DFT results

Rb2(SeH)I (R3m, rhombohedral) | r2SCAN+rVV10 | formation energy: -1.18 eV/atom
Y2FeC2 (C2/m, monoclinic), -3% biaxial strain in the (001) plane | PBEsol | lattice constant a: 10.44 Å | lattice constant b: 4.822 Å | lattice constant c: 6.752 Å | density: 5.912 g/cm³ | mean distance to the nearest neighbour: 2.053 Å | shortest distance from C to its first shell of neighbours: 1.837 Å
Fe4CoIr5 (Pmmm, orthorhombic) | r2SCAN | field gradient Vzz (Co): -10.8 ×10²¹ V/m² | quadrupole coupling size (Co): 110 MHz | highest NQR line (Co): 23.4 MHz
MnSeO4 (Cmcm) | r2SCAN+U | energy above hull: 60 meV/atom | density: 4.14 g/cm³; vs measured: density 4.311 g/cm³ (α, NiSO4 type, X-ray density)
Li2MgTiO4 (Pmn21, orthorhombic) | r2SCAN | volume: 11.1 Å³/atom
AgAlO2 (P63/mmc, hexagonal), +1% uniaxial strain along [0001] | r2SCAN | lowest optical phonon at the zone centre (negative if imaginary): 52.37 cm⁻¹ | mean electronic relative permittivity: 5.351 | long-wavelength refractive index (mean over directions): 2.313 | birefringence (extraordinary less ordinary index): -0.066
La3Rh9B2Sb (P-3m1, trigonal), F dopant on a B site (FB), 1 in 4 | r2SCAN | density of states within about 0.4 eV of the Fermi level: 0.682 states/eV per atom
HfGeTe4 (Cmc21) | r2SCAN + spin-orbit coupling (remark: The undoped crystal's own electrons and holes change the coefficient by 10 μV/K or more up to 10¹⁸ per cm³ at 600 K and up to 10¹⁹ at 900 K, and the second set's often at heavier doping and lower temperature too. Those values hang on the gap, and on giving electrons and holes the same relaxation time. r2SCAN usually makes a gap too narrow. HSE06 gives these bands a gap of 0.64 eV) | undoped Seebeck coefficient with scattering by density of states (300 K): 361 μV/K | undoped Seebeck coefficient with scattering by density of states (600 K): 205 μV/K | undoped Seebeck coefficient with scattering by density of states (900 K): 140 μV/K
Cs2EuSnCl6 (Fm-3m, cubic) | r2SCAN+rVV10 | mean electron effective mass: 0.60 m_e
MgSc3N (Pm-3m, cubic), neutral Mg vacancy (VMg), 35-atom cell | PBEsol | density of states within about 0.4 eV of the Fermi level: 0.906 states/eV per atom
Li3SrCuN2 (I41md, tetragonal) | r2SCAN | energy above hull: 18 meV/atom | cohesive energy: 3.35 eV/atom | density: 3.52 g/cm³
Hf2CuZn16 (R3m) | r2SCAN | states at the Fermi level per eV per atom of its element (Hf 5d): 0.81 | states at the Fermi level per eV per atom of its element (Cu 3d): 0.049 | states at the Fermi level per eV per atom of its element (Zn 3d): 0.006